Crystal, Space group, Theory, Result
Ta5Ga2Al, I4/mcm, r2SCAN, absorption cross section per unit volume of a small sphere in water from 400 to 700 nm 11 μm²/μm³; absorption cross section per unit volume of a small sphere in water from 700 to 1350 nm 4.6 μm²/μm³
monoclinic Na2 Np1 Rh1 Se4, P2/m, r2SCAN, effective mass of electrons 0.68 m0